{"compound": "ZnRhY", "space_group": "P-62m", "method": "r²SCAN", "cell volume V [Å³]": 168.6, "number of atoms in the cell": 9}
{"compound": "simple cubic elemental tin", "method": "LDA", "cell volume (1 atom) [Å³]": 26.98, "volume per atom [Å³]": 26.98}
{"compound": "ErAgS2", "space_group": "R-3m", "method": "PBEsol", "volume of the conventional unit cell (hexagonal axes, 12 atoms) [Å³]": 238.6}
{"compound": "AlZnAg2Y4", "space_group": "R-3m", "method": "r²SCAN", "unit cell volume (hexagonal axes) [Å³]": 568.3, "number of atoms in the cell": 24, "volume per atom [Å³]": 23.68}